Computed values

Crystal & Space group & Case & Theory & Remark & Result \\
\hline
orthorhombic SrSn$_{2}$O$_{5}$ & Pbam, No. 55 & - & HSE06 & - & a-axis lattice thermal conductivity at room temperature (BTE, HSE06) 3.57 W/(m·K); b-axis lattice thermal conductivity at room temperature (HSE06, phonon BTE) 5.91 W/(m·K); c-axis lattice thermal conductivity at room temperature from the Boltzmann transport equation with HSE06 6.66 W/(m·K); MFP below which phonons contribute 50% of κ$_{lat}$ at room temperature (HSE06, BTE) 48.1 nm; mean phonon thermal conductivity κ$_{ph}$ at room temperature for isotopically pure material (Boltzmann transport, HSE06) 5.45 W/(m·K); proportion of heat-carrying phonon scattering due to 4-phonon interactions at room temperature (Peierls-Boltzmann equation, HSE06 hybrid functional) 5.6 % \\
trigonal HgMnTeO$_{6}$ & P312, No. 149 & - & r2SCAN+U & - & magnetic moment at the Mn site 2.63 Bohr magnetons \\
orthorhombic La$_{2}$MnN$_{3}$ & Immm, No. 71 & T/K = 600 & r2SCAN & - & phonon thermal conductivity (κ$_{ph}$) 4.8 W/(m·K); lattice thermal conductivity κ$_{l}$ in the absence of isotopic disorder 4.8 W/(m·K); κ$_{L}$ at 100 nm grain size 3.9 W/(m·K); phonon thermal diffusivity D$_{ph}$ 1.9 mm²/s; constant-volume heat capacity 2.59 MJ/(m³ K); C$_{v}$-weighted anharmonic phonon linewidth as % of frequency 3.8 \\
hexagonal LaTiSi$_{3}$ & P6$_{3}$/mmc, No. 194 & - & PBEsol & - & incompressibility 109 GPa \\
SrSc2Zn9 & R-3m & - & r2SCAN & - & electric field gradient V$_{zz}$ at Sr 2.14 ×10²¹ V/m²; (V$_{xx}$ − V$_{yy}$)/V$_{zz}$ at the Sr site 0.00; abs(C$_{Q}$) for Sr 15.8 MHz; highest NQR transition frequency for Sr 2.63 MHz; electric field gradient V$_{zz}$ at Sc 1.04 ×10²¹ V/m²; (V$_{xx}$ − V$_{yy}$)/V$_{zz}$ at the Sc site 0.00 \\
(210)-oriented B1 rubidium fluoride surface & - & RbF-terminated, with RbF beneath & r2SCAN & - & specific surface energy 0.3 J m⁻² \\
hexagonal CsTaW$_{3}$S$_{8}$ & P-6m2, No. 187 & - & r2SCAN+rVV10 & - & ΔE$_{f}$ -1.1 eV/atom \\
tetragonal ordered In$_{0.25}$Ga$_{0.75}$As & I-42m, No. 121 & external pressure of 3 GPa & HSE06 & - & change in cell volume -3.950 % \\
cubic LaAu$_{3}$Sc$_{4}$O$_{12}$ & Im-3, No. 204 & - & GW (G₀W₀@r2SCAN) & - & theoretical electronic band gap 3.8 eV \\
monoclinic Sc$_{2}$(SeO$_{3}$)(SeO$_{4}$)(TeO$_{3}$) & P2$_{1}$/c, No. 14 & - & r2SCAN & - & m$_{h}$* (∥ b) 5.9 mₑ; m$_{h}$* at 18° from [10−1] 9.0 mₑ; m$_{h}$* at 17° from [101] 12 mₑ \\
orthorhombic vanadium(V) oxide (V$_{2}$O$_{5}$) & Pnma, No. 62 & vanadium vacancy (Vac$_{\mathrm{V}}$), 4c site (0.37, 0.25, 0.02), in equilibrium with the host's decomposition products & r2SCAN+rVV10 with HSE06 band edges & further charges may be stable & formation energy in the -3 charge state with the Fermi level at the valence band maximum 12.59 eV \\
trigonal NiAu$_{2}$GaO$_{4}$ & P-3m1, No. 164 & - & r2SCAN+U & - & Ni-site μ$_{spin}$ magnitude (incl. SOC) 1.46 Bohr magnetons \\